Task: estimate the PET-OMat-S (machine-learned potential) result for α-Ti.
Answer: min. optical phonon freq. at Γ (imag. as negative) 154.3 1/cm

Task: estimate the DFT-LDA result for NiAs-type CrTe.
Answer: min. optical phonon freq. at Γ (imag. as negative) 127.6 1/cm

Task: estimate the SevenNet-0 (machine-learned potential) result for orthorhombic Mo3ReV4 (space group Fmmm) (remark: doubtful: it relaxed to a cell whose proportions differ from the given one's by over 8%).
Answer: min. optical phonon freq. at Γ (imag. as negative) 26.06 1/cm

Q: What does DFT-LDA give for CdAlPSe (space group R3m)?
A: The min. optical phonon freq. at Γ (imag. as negative) is 61.16 1/cm.

Q: What does GGA-PBEsol give for trigonal Ga2InN2As (space group P3m1) (+3.6% (10-10) biaxial strain, out-of-plane dimension fixed)?
A: The min. optical phonon freq. at Γ (imag. as negative) is 60.93 1/cm.

Q: What does HSE give for C54 Al2Ru (under 3 GPa)?
A: The min. optical phonon freq. at Γ (imag. as negative) is 138.9 1/cm.

Q: What does GGA-PBEsol give for tetragonal CuLa3N (space group P4/mmm)?
A: The min. optical phonon freq. at Γ (imag. as negative) is 71.03 1/cm, the phonon contribution to the basal-plane electrical resistivity at 300 K is 35.60 μΩ cm, the phonon-limited resistivity along the c axis at 300 K is 71.16 μΩ cm, the electron-phonon coupling parameter is 0.808 and the mean free path of electrons at 300 K is 2.970 nm.

Q: What does GGA-PBEsol give for tetragonal In4RbI5 (space group I4/m)?
A: The min. optical phonon freq. at Γ (imag. as negative) is 18.66 1/cm, the average ε_∞ is 6.822 and the directionally averaged long-wavelength refractive index is 2.612.